Compound; Symmetry; System; Functional; Remark; Result
TiSi₂ contact on CdSe(0001̄); -; -; r2SCAN; -; interfacial energy σ 0.76 J/m²
LaRuAl; Pnma; 99Ru Mössbauer spectrum; r2SCAN; -; "Ru isomer shift δ (vs. Ru metal) -0.05 mm/s; Mössbauer quadrupole coupling of ruthenium -0.61 mm/s; principal EFG component Vzz at the Ru site -7.86 ×10²¹ V/m²; (Vxx − Vyy)/Vzz at the Ru site 0.10"
C3H3InO6; P63; Mg on In's site, in equilibrium with the phases into which the crystal would decompose; r2SCAN+rVV10 with HSE06 band edges; further charges may be stable; "E_form at the VBM (q = 0) 2.22 eV; E_form at the VBM (q = -1) 4.40 eV"
tetragonal Hf₂ZrPd₄Sb₄; I4̄2m; -; r2SCAN; -; "Sb 5s orbital occupancy per atom 1.5; DOS-weighted average of E − E_VBM over occupied Sb 5s states -9.70 eV; Sb 5p orbital occupancy per atom 3.7; DOS-weighted average of E − E_VBM over occupied Sb 5p states -2.98 eV"
BaNb in contact with a-ZrO₂; -; -; r2SCAN with HSE06 band edges; "a learned potential made the glass; doubtful"; Schottky barrier to the valence band 4.37 eV
orthorhombic BiGaO₃; Pcca; -; r2SCANh; -; total magnetic moment per atom 0.0 μB/atom
triclinic C₁₂H₃₈CuN₁₆O₁₂; P1̄; -; r2SCAN+rVV10; -; computed direct band gap 1.84 eV
Hg2IBr; I4mm; -; r2SCAN+rVV10; -; "first-neighbor distance r(Hg–Hg) 2.60 Å; shortest Hg–Br distance 2.61 Å; shortest Hg–I distance 2.74 Å"
tetragonal BaSrAg₂S₂F₂; P4mm; -; r2SCAN; -; "k²_max (thickness-shear mode) 1.2 %; maximum e31,f of a clamped film 0.25 C m⁻²; maximum piezoelectric energy-harvesting figure of merit (FOM) 0.41 GPa"
Mg4In3Ga2; C2/m; -; r2SCAN; -; stiffness coefficient c46 -4.9 GPa
Zr2PtAl3; P63/mmc; -; r2SCAN; -; "modulus of the aluminum nuclear quadrupole coupling e²Qq/h 4.22 MHz; frequency of the uppermost Al NQR line 1.20 MHz"
monoclinic K₂Hg₃F₈; C2/m; -; r2SCAN shifted to the HSE06 gap; -; "threshold energy for direct absorption of 1 per micrometer 4.52 eV; computed E_onset − Eg 0.76 eV; threshold energy for direct absorption of 10 per micrometer 5.70 eV; direct absorption coefficient at 589 nm 0.00 per μm; ideal PCE at 0.5 μm absorber thickness (direct transitions only) 0.0 %"
langasite-type Ba₃Zn₃(TeO₆)(PO₄)₂; -; for T = 300 K; r2SCAN; -; "cubic anharmonic force as a percentage of the harmonic force at classical thermal displacements 14; percentage share of four-phonon interactions in the scattering of heat-conducting phonons 14; off-diagonal contribution to lattice thermal conductivity in percent 22"
monoclinic Ag₂AuGaF₆; C2/m; -; r2SCAN shifted to the HSE06 gap; -; "threshold energy for direct absorption of 1 per micrometer 3.08 eV; computed E_onset − Eg 0.24 eV; threshold energy for direct absorption of 10 per micrometer 3.63 eV; direct absorption coefficient at 589 nm 0.00 per μm; ideal PCE at 0.5 μm absorber thickness (direct transitions only) 3.7 %"
PbTi₃O₇(001)/CeO₂(111) interface; -; -; r2SCAN+rVV10; -; "work of interfacial separation 1.74 J/m²; smallest cross-interface atomic separation 1.89 Å; interface dipole 1.14 eV"
tetragonal HfO₂(001) contacted by ScPt₃(100); -; -; r2SCAN+rVV10 with HSE06 band edges; this method failed a lab check: a barrier's change between two metals on one substrate; "Schottky barrier to the conduction band 1.19 eV; Schottky barrier to the valence band 5.12 eV"
cubic CaRh₃O₄; Pm3̄n; -; r2SCAN; -; "TC 58 K; mean-field ordering temperature 83 K; θCW 83 K; energy width of the spin-wave spectrum 243 meV"
tetragonal KTl₂VSe₄; I4̄2m; -; r2SCAN+rVV10; -; computed band gap 1.6 eV
trigonal CdNpI₆; P3̄1m; -; r2SCAN+rVV10 shifted to the HSE06 gap; -; "real part of the refractive index at 589 nm with the electric field perpendicular to c 2.50; index of refraction for c-polarized light (589 nm) 2.53"
tetragonal CaRh₄Sb₂; P4₂/mnm; -; r2SCAN; -; density of states at the Fermi level with spin-orbit coupling 0.60 per eV per atom
amorphous Al₂₇.₃Si₁₃.₄Ca₂.₆O₂₈.₉N₂₇.₇; -; -; r2SCAN+rVV10; a learned potential made the glass; "mass density 2.985 g/cm^3; Young's modulus of elasticity 174.092 GPa; average cation coordination number 4.255; mean bond distance 1.856 Å; formation energy E_f -2.177 eV atom⁻¹"
tetragonal Sr₂Pd₃InGe₄; P4̄m2; -; r2SCAN; metallic, and in good metals electrons carry most of the heat; "K/G 2.68; longitudinal speed of sound 4.17 km s⁻¹; shear sound velocity 2.08 km s⁻¹; vm 2.34 km s⁻¹; T_Debye 253 K; minimum phonon thermal conductivity 0.62 W/mK"
rhombohedral NdPaC₂; R3̄m; -; HSE06; -; "ρ 9.46 g/cm^3; energy above the convex hull of competing phases 28 meV/atom"
Pt₂Si(100)/BaMg₂Bi₂(101̄1) interface; -; -; r2SCAN+rVV10; -; "smallest cross-interface atomic separation 2.68 Å; interface dipole 2.17 eV"
tetragonal GdNi₂As₂; I4/mmm; -; r2SCAN; -; total magnetic moment per atom 0.0 μB/atom
tetragonal CuGa₃As₂Te₂; P4̄m2; -; r2SCAN+rVV10 and r2SCAN; -; "frequency of the strongest IR mode 252 cm^-1; infrared intensity IIR of the strongest IR-active phonon 655 km/mol; sum of IR intensities 1178 km/mol; max. polar LO freq. 271 cm^-1"
tetragonal Zr₂ZnGa₉; P4/mmm; -; r2SCAN; -; "principal EFG component Vzz at the Zn site 1.54 ×10²¹ V/m²; (Vxx − Vyy)/Vzz at the Zn site 0.00; modulus of the zinc nuclear quadrupole coupling e²Qq/h 4.56 MHz; frequency of the uppermost Zn NQR line 1.37 MHz"
triclinic Cs₂CdCr₄O₁₄·2H₂O; P1̄; -; r2SCAN shifted to the HSE06 gap; -; "n(0) 1.88; optical dielectric constant 3.52; real part of the complex refractive index at 589 nm 1.94; long-wavelength refractive-index anisotropy 0.100; double refraction for 589 nm light 0.108; Abbe number 19"
rhombohedral La₈Ir₃Au₃N; R3̄m; -; r2SCAN; -; "shortest La–N distance 2.68 Å; shortest La–Ir distance 2.89 Å; shortest La–Au distance 3.12 Å"
V12O29; C2/m; -; r2SCAN+U; -; "shear modulus of elasticity 43 GPa; Young's modulus of elasticity 111 GPa"
K5AtO6; C2/m; -; r2SCAN; -; "K 3p orbital occupancy per atom 6.0; DOS-weighted average of E − E_VBM over occupied K 3p states -12.07 eV; At 6p orbital occupancy per atom 1.6; DOS-weighted average of E − E_VBM over occupied At 6p states -4.63 eV; O 2p orbital occupancy per atom 5.1; DOS-weighted average of E − E_VBM over occupied O 2p states -1.18 eV"
tetragonal Sr₂Ag₄ZnSn₃; P4̄m2; -; r2SCAN; -; density of states at the Fermi level with spin-orbit coupling 0.44 per eV per atom